Calculated properties

In₂CaAs₂O₇ [R32, No. 155]; r2SCAN; hull distance: 154 meV/atom; cohesive energy per atom: 4.46 eV atom⁻¹; crystal density: 4.20 g/cc
Li2CdPb [F-43m]; r2SCAN; real relative permittivity (n² − k²) at 633 nm: 12; imaginary part of the relative permittivity at 633 nm: 19
YHCl₂ [P6₃/mmc, No. 194], uniaxial ε_[1-100] = +1%, ε⊥ = 0; HSE06+D3(BJ); theoretical direct band gap: 5.306 eV; mh* (harmonic average over directions): 1.504 m0; E(ε) − E(0): 0.701 meV/atom; uniaxial stress (tension positive): 1.183 GPa
CuRhLa₂ [Amm2, No. 38]; r2SCAN; small-sphere absorption in water over the 400–700 nm range: 16 μm²/μm³; small-sphere absorption in water over the 700–1350 nm range: 6.1 μm²/μm³
Zn₂SrN₂ [P-3m1, No. 164], hole carriers; HSE06+SOC; Seebeck coefficient at 900 K and a carrier concentration of 1e+18 cm⁻³: 718 uV/K; Seebeck coefficient at 900 K and a carrier concentration of 1e+19 cm⁻³: 520 uV/K; Seebeck coefficient at 900 K and a carrier concentration of 1e+20 cm⁻³: 325 uV/K; Seebeck coefficient at 900 K and a carrier concentration of 1e+21 cm⁻³: 154 uV/K
SnHgCuNaSe₄ [I-4, No. 82]; optPBE-vdW; V/N: 29 Å^3/atom
BaMoOF4 [Pbcm]; r2SCAN+U; Mo magnetic moment: 1.10 Bohr magnetons; O magnetic moment: -0.06 Bohr magnetons
TcHg₂O₂F₄ [C2/m, No. 12]; HSE06; theoretical smallest direct gap: 2.39 eV